r2SCAN + SOC run on Cu2SnO3 (Imm2) (remark: The undoped crystal's own electrons and holes change the coefficient by 10 μV/K or more up to 10²¹ per cm³ at 300 K, up to 10²¹ at 600 K and up to 10²¹ at 900 K, and the second set's often at heavier doping and lower temperature too. Those values, of which some even have their sign reversed, hang on the overlap, and on giving electrons and holes the same relaxation time. r2SCAN can close a real gap. HSE06 gives these bands no gap) finished: σc/τ (undoped, 300 K) = 14 ×10¹⁸ per Ω m s, σc/τ (undoped, 600 K) = 19 ×10¹⁸ per Ω m s, σc/τ (undoped, 900 K) = 26 ×10¹⁸ per Ω m s
r²SCAN run on RhZnAl4 (I41/amd) finished: minimum Rh–Al interatomic distance = 2.51 angstrom, minimum Zn–Al interatomic distance = 2.59 angstrom
r²SCAN run on SrCdSi (I-4m2) finished: ab-plane electron-phonon resistivity at 300 K = 52.42 μΩ-cm, ρph(300 K) along c = 140.1 μΩ-cm, λe-ph = 0.483, mean free path of electrons at 300 K = 4.161 nm
r2SCAN+rVV10 with HSE06 band edges run on ZrMo2 (111) [Fd-3m]/GST (0001) [P-3m1] interface (remark: this method failed a lab check: a barrier's change between two metals on one substrate) finished: electron barrier height = 0.16 eV, hole barrier height = 0.17 eV
r²SCAN run on CaYSn2 (P4/mmm) finished: volume per atom = 27.2 Å3/atom
r²SCAN run on CaLaRh2Al (Imm2) (remark: metallic, and in good metals electrons carry most of the heat) finished: B/G = 2.78, speed of sound (longitudinal) = 4.40 km/s, transverse acoustic velocity = 2.17 km/s, average sound speed v_avg = 2.43 km/s, characteristic Debye temperature Θ = 261 K, theoretical minimum κL = 0.63 W/m-K
linear response in r2SCAN run on Ti2TaSn (Cmcm) finished: electron-phonon coupling constant λ (r2SCAN) = 0.49
AM05 run on Rb2YScSe4 (P2/m), uniaxial [001] strain of -1.2% finished: computed bandgap = 1.60 eV
r²SCAN run on Ca2Pd4SnSb3 (P-4m2) finished: Pd 4d orbital occupancy per atom = 9.4, occupied Pd 4d band center relative to the Fermi level = -3.38 eV, Sn 5s orbital occupancy per atom = 1.5, occupied Sn 5s band center relative to the Fermi level = -7.36 eV, Sn 5p orbital occupancy per atom = 2.8, occupied Sn 5p band center relative to the Fermi level = -3.26 eV
r2SCAN shifted to the HSE06 gap run on NaSn2 (C2/m) finished: index of refraction for b-polarized light (589 nm) = 3.39, real part of the refractive index at 589 nm with the electric field 5° off the a axis = 4.60, n(589 nm) nearly ⊥ ab = 4.27
r2SCAN+D4 run on (0 1 0) Al5NAs4 surface (Cm), slab thickness = 5.8 Å (remark: doubtful: it includes the strain energy of another functional's geometry) finished: surface energy σ = 0.94 J/m²
r²SCAN run on VCrSi4 (P2) finished: net magnetization = 0.16 Bohr magnetons per atom
r²SCAN run on MnFe6Co2 (C2/m) finished: relative change in magnetic moment per unit volumetric strain, (dM/M)/(dV/V) = 0.61, bulk modulus = 161 GPa
r²SCAN run on Ca4PdN2 (Cmcm) finished: elastic shear modulus = 34.8 GPa, tensile modulus = 88.7 GPa, Poisson ratio = 0.28, density = 3.58 g/cm3, bulk modulus = 66.1 GPa, universal anisotropy factor AU = 0.13
r2SCAN+U run on Ba2Fe2O5 (Imma) finished: volume per atom = 14.7 Å3/atom
PET-OMat-S (machine-learned potential) run on Na2LiInI4 (I4/mmm) finished: bulk modulus B = 14 GPa
HSE run on EuY2UN4 (P21/m) finished: computed bandgap = 0.00 eV
GGA-PBEsol run on Sc2In2GaN5 (C2/m) finished: Debye temperature from elastic constants = 614.8 K
r2SCAN with HSE06 band edges run on LiMg2RuH7 (P63/mmc), Tb on the Li site (TbLi) (remark: further charges may be stable) finished: emission FWHM at 300 K for hole capture in charge state +1 = 0.54 eV
r²SCAN run on Zn2TiO4 (Fd-3m) finished: Zn 3d orbital occupancy per atom = 9.9, band center ε_3d − E_VBM of occupied Zn states = -4.37 eV, Ti 3d orbital occupancy per atom = 2.0, band center ε_3d − E_VBM of occupied Ti states = -3.01 eV, O 2p orbital occupancy per atom = 5.1, band center ε_2p − E_VBM of occupied O states = -2.76 eV
r2SCAN+rVV10 run on NbBO4 (100) [I41/amd]/germanium (110) [Fd-3m] junction finished: work of separation W_sep = 1.30 J/m², d_min (film–substrate) = 1.88 angstrom, interfacial dipole energy = 0.33 eV
r²SCAN run on Rh5Cd (P4/mmm) finished: softest optical mode frequency at q = 0 (negative if unstable) = 81.61 cm^-1
GGA-PBEsol run on In2AsSb (P-4m2) finished: ω_max(Γ) of the simulation cell = 198.7 cm^-1
DD-RSH-CAM run on Zn3Te2Se (Cc), Li on the Zn site (LiZn), at (0, 0.08, 0), Wyckoff 4a finished: acceptor ionization energy (0/−) = 0.06 eV, (0/−) acceptor level below the conduction band = 2.67 eV